With r2SCAN meta-GGA, we obtain for FeAgAl2 [P4/nmm] a cell volume V (Z = 2) of 110.3 Å³.
Calculations on Sc8In [I4/mmm] with GGA-PBEsol yield a cell volume V of 417.1 Å³ and a number of formula units Z of 2.